First-principles data

Bi₂HfSb [Cmc2₁] / r2SCAN meta-GGA / Debye temperature derived from elastic moduli 197.1 K
InN₃Sc₂ [P2/m] / DFT (PBEsol) / Debye temperature derived from elastic moduli 687.8 K
AlIn₄P₃Sb₂ [I-4m2] / DFT (PBEsol) / Debye temperature derived from elastic moduli 263.7 K
GeHf₃Si₅ [C2] / DFT (PBEsol) / Debye temperature derived from elastic moduli 461.6 K